Simulation summary

Crystal  Symmetry  Functional  Result
Co2FeNiZr2  C2/m  EAM (force field)  unit cell volume (Z = 2) 164.5 Å³
AlGaMg6  P4/mmm  OFR2  unit cell volume 159.1 Å³; number of atoms in the cell 8
MoN4Na2Sn  I-4  DFT-PBEsol  unit cell volume (16 atoms) 247.1 Å³; volume per atom 15.44 Å³
hafnium pentatelluride (HfTe5)  Cmcm  r2SCAN+D4  unit cell volume 819.1 Å³; number of atoms in the cell 24; volume per atom 34.13 Å³